| compound | symmetry | measured | method | remark | enthalpy of formation [eV per atom] |
|---|---|---|---|---|---|
| scandium niobate | Cmcm, orthorhombic | - | r2SCAN | - | -3.22 |
| palladium silicide | P-62m, hexagonal | formation enthalpy = -240 kJ/mol, or -0.828 eV/atom (298 K) | PBEsol | - | -0.76 |
| Hf5Nb3 intermetallic | Immm, orthorhombic | - | r2SCAN | - | 0.05 |
| Pt9Zn2Sb | P4/mmm | - | r2SCAN | - | -0.33 |
| Y2FeGa3 intermetallic | P6_3/mmc, hexagonal | - | r2SCAN | - | -0.51 |
| WS2O | P6/mmm, hexagonal | - | SOGGA | - | -0.72 |
| barium lanthanum sulfide (BaLa2S4) | Pnma, orthorhombic | - | r2SCAN+rVV10 | - | -2.53 |
| orthorhombic barium metaplumbate | - | - | r2SCAN+rVV10 | - | -1.98 |
| Ti2PtSiGe | Immm, orthorhombic | - | r2SCAN+SOC | doubtful: it includes the strain energy of another functional's geometry | -0.82 |
| MgGeF4 | Amm2, orthorhombic | - | PET-MAD-S 1.6 (machine-learned potential) | - | -2.78 |
| Rb5NaSOTe | P4mm | - | mBEEF | - | -1.13 |
| Ag3SO4 | P-3m1, trigonal | - | r2SCAN | - | -0.82 |
| rhodium zinc silicide (Rh3Zn2Si) | Cmmm, orthorhombic | - | r2SCAN | - | -0.70 |
| clinopyroxene CaMnSi2O6 | - | formation enthalpy = -2947.2 kJ/mol (clinopyroxene, 298 K) | r2SCAN+U | - | -3.04 |
| La2Au4GaSn3 intermetallic | P-4m2, tetragonal | - | r2SCAN | - | -0.69 |
| tin phosphide (SnP2) | Pa-3, cubic | - | MACE-MPA-0 (machine-learned potential) | - | -0.01 |
| Ag2In intermetallic | C2/c, monoclinic | - | r2SCAN | - | -0.04 |
| stannite-type CuZn2GaS4 | - | - | r2SCAN+rVV10 | - | -0.84 |
| Sr2GeSiN4 | I-4, tetragonal | - | optB88-vdW | - | -1.20 |
| NiFe2O4 | Pmma | NiFe2O4 (Fd-3m): formation enthalpy = -1081.1 kJ/mol | r2SCAN+U | - | -1.58 |
| sodium trititanate | P2_1/m, monoclinic | formation enthalpy = -3481.9 kJ/mol (monoclinic, 298 K) | revPBE+D3 | - | -2.71 |
| La11Ni4Al9 intermetallic | Cmmm, orthorhombic | - | r2SCAN | - | -0.41 |
| ZrAuZn2 intermetallic | F-43m, cubic | - | r2SCAN | - | -0.37 |
| SrAg2GaSn intermetallic | Imm2, orthorhombic | - | vdW-DF3-opt2 | doubtful: it includes the strain energy of another functional's geometry | -0.36 |
| niobium manganese silicide (Nb2MnSi2) | P4/mbm, tetragonal | - | BEEF-vdW | not the ground state; doubtful: it includes the strain energy of another functional's geometry | -0.56 |
| MoAg | Pmma | - | LDA | doubtful: it includes the strain energy of another functional's geometry | 0.48 |
| Li10Ca5SnSi4S20 | I222, orthorhombic | - | r2SCAN+rVV10 | - | -1.50 |
| EuTcGe | Pnma | - | PBE+U | - | -0.11 |
| LaAgGaTaO6 | P2_1, monoclinic | - | r2SCAN | - | -2.62 |
| La6CoBi2 intermetallic | Amm2, orthorhombic | - | r2SCAN+rVV10 | - | -0.58 |
| hafnium monosilicide | Fm-3m, cubic | HfSi (Pnma): formation enthalpy = -0.737 eV/atom (298 K) | PBEsol | - | -0.60 |
| V4CrRh intermetallic | P3m1, trigonal | - | r2SCAN | - | -0.20 |